Calculated properties

Formula; Symmetry; Functional; Result
AlMn3C; Pm-3m, No. 221; r2SCAN; "shear modulus 79 GPa; E 193 GPa"
Fe21Zn2Mg7O39N; P1, No. 1; r2SCAN; "shear modulus 73 GPa; E 193 GPa"
PdCaSeO6; P312, No. 149; r2SCAN; "shear modulus 60.1 GPa; E 155 GPa; Poisson's ratio 0.29; ρ 4.91 g cm⁻³; hydrostatic bulk modulus 111 GPa; universal anisotropic index 0.71"
Fe3Ta4; P6/mmm, No. 191; r2SCAN; "shear modulus 106 GPa; E 270 GPa; Poisson's ratio 0.27; ρ 14.1 g cm⁻³; hydrostatic bulk modulus 199 GPa; universal anisotropic index 0.37"